Simulation summary

Q: What does r²SCAN+U give for CaBi₂MnO₆ in #146 (absolute temperature 300 K)?
A: The cubic forces at classical thermal displacements percent of harmonic is 14, the four phonon percent of heat carrying phonons scattering is 15 and the tunnelling percent of conductivity is 31.